Simulation summary

| Formula | Space group | System | Method | Result |
|---|---|---|---|---|
| BaCaMgTe₃ | Cmcm, orthorhombic | - | r²SCAN | wavenumber of the lowest-lying optical phonon at the Brillouin zone centre (negative if imaginary) 27.13 cm^-1; one-third of the trace of the high-frequency dielectric tensor 5.746; polarization-averaged long-wavelength refractive index 2.397 |
| Nb | Fddd | - | GGA-PBEsol | wavenumber of the lowest-lying optical phonon at the Brillouin zone centre (negative if imaginary) 19.66 cm^-1 |
| Mg2Pd2Al | Immm | +1.5% uniaxial strain along [001] | HSEsol | wavenumber of the lowest-lying optical phonon at the Brillouin zone centre (negative if imaginary) 80.41 cm^-1 |
| Au₂In₂Sb | P3̄m1, trigonal | - | r²SCAN | wavenumber of the lowest-lying optical phonon at the Brillouin zone centre (negative if imaginary) 47.86 cm^-1 |
| ZrTa₂MoSi₂ | Cm, monoclinic | - | MACE-MPA-0 (machine-learned potential) | wavenumber of the lowest-lying optical phonon at the Brillouin zone centre (negative if imaginary) 72.50 cm^-1 |
| RuCo4Al5 | Cmmm | - | MACE-MPA-0 (machine-learned potential) | wavenumber of the lowest-lying optical phonon at the Brillouin zone centre (negative if imaginary) 106.7 cm^-1 |
| La₂PtS | R3̄m, rhombohedral | - | PET-OMat-S (machine-learned potential) | wavenumber of the lowest-lying optical phonon at the Brillouin zone centre (negative if imaginary) 61.41 cm^-1 |
| TiNi₂Al₃ | P4/mmm, tetragonal | - | GGA-PBEsol | wavenumber of the lowest-lying optical phonon at the Brillouin zone centre (negative if imaginary) 144.0 cm^-1 |
| CdSn₃Se₄ | P4/mmm, tetragonal | +3% [100]/[001] shear strain | PET-OMat-S (machine-learned potential) | wavenumber of the lowest-lying optical phonon at the Brillouin zone centre (negative if imaginary) -29.84 cm^-1 |
| La₂N | P4/mmm, tetragonal | - | LDA | wavenumber of the lowest-lying optical phonon at the Brillouin zone centre (negative if imaginary) 95.13 cm^-1 |
| NaAgCdGeSe₄ | I4̄, tetragonal | ε = +1% along [100], all other strain components zero | PET-MAD-S 1.6 (machine-learned potential) | wavenumber of the lowest-lying optical phonon at the Brillouin zone centre (negative if imaginary) 31.66 cm^-1 |
| Nb₂AlC MAX phase | P6₃/mmc, hexagonal | - | PET-OMat-S (machine-learned potential) | wavenumber of the lowest-lying optical phonon at the Brillouin zone centre (negative if imaginary) 77.11 cm^-1 |
| Ta₂MoPd | Fm3̄m, cubic | - | PET-OMat-S (machine-learned potential) | wavenumber of the lowest-lying optical phonon at the Brillouin zone centre (negative if imaginary) 123.8 cm^-1 |
| HgCdSTe | R3m, rhombohedral | - | GGA-PBEsol | wavenumber of the lowest-lying optical phonon at the Brillouin zone centre (negative if imaginary) 23.43 cm^-1; lattice thermal conductivity at 300 K, averaged over x, y and z 1.335 W m-1 K-1; κ_L (⊥ c, 300 K) 1.393 W m-1 K-1; direction-averaged lattice contribution to the thermal conductivity at 300 K with every element isotopically pure 1.342 W m-1 K-1 |
| CdAuSn | F4̄3m, cubic | - | HSE06 | wavenumber of the lowest-lying optical phonon at the Brillouin zone centre (negative if imaginary) 108.0 cm^-1 |
| Cd2HgZnSe3S | Pmm2 | - | Stillinger-Weber (force field) | wavenumber of the lowest-lying optical phonon at the Brillouin zone centre (negative if imaginary) 63.18 cm^-1 |